DFT results

According to r2SCAN, Na2LaFe3O9 (P-3m1, #164) has a density of 5.21 g/cm³, a cohesive energy of 4.94 eV/atom and a states at Fermi level of 0.167 per eV per atom.

According to r²SCAN+U, Mn2TaMoO6 (R3, #146) has a formation energy of -2.42 eV per atom.

According to r²SCAN+U, Fe4VO8 (C2/m) has a formation energy of -1.78 eV per atom.

At the r²SCAN+rVV10 level, ZnBr3Cl (P3112) shows a magnetic moment of 0.00 μB per atom.

At the r2SCAN level, NaCa3SbO6 (C2, #5) shows a volume of 13.9 Å³ per atom.

At the HSE06 level, Cu3O4 (P21/c, #14) shows a largest atomic moment of 0.46 μB and a magnetisation of 0.16 T.

At the r²SCAN+rVV10 level, 3R-ZrCl2 shows a density of 4.19 g/cm³, an energy above competing phases of -103 meV/atom and a cohesive energy of 4.91 eV/atom.

At the phonons alone in PBEsol, at 300 K level, AlB2-type ThAl2 shows a mean free path of electrons at 300 K of 27.2 nm.

According to r²SCAN+U, NaCaVF5 (Cc, #9) has a density of 3.21 g/cm³ and an energy above competing phases of 61 meV/atom.

According to HSE06, PbLuInS4 (Pnma, #62) has a magnetic moment of 0.00 μB per atom.

According to HSE06, NaBiTi2O6 (R3, #146) has an electronic permittivity of 5.33, a lowest optical vibration at Γ of 80 cm⁻¹ and a highest vibration at Γ, with the longitudinal shift of 853 cm⁻¹.

According to r2SCAN, Na3PO4 (Pmn21) (window: 50 350) (remark: with a line 89% as strong at 231 cm⁻¹) has a strongest infrared line between 50 and 350 cm⁻¹ of 260 cm⁻¹.